First-principles data

Ca₂MgNi₂ (R3̄)
functional: DFT-PBE
volume of the unit cell (hexagonal axes, 45 atoms): 984.6 Å³

GaInS₂ (P3̄m1)
functional: PET-OMat-S+D3(BJ) (machine-learned potential)
unit cell volume: 191.1 Å³
number of atoms in the cell: 8

NaICl2 (R-3m)
functional: r²SCAN+rVV10
unit cell volume (hexagonal axes): 369.7 Å³
number of formula units Z: 3
volume per atom: 30.81 Å³

Co₂Ga₈Mn (Cmmm)
functional: PET-OMat-S (machine-learned potential)
unit cell volume: 360.7 Å³
number of atoms in the cell: 22
volume per atom: 16.39 Å³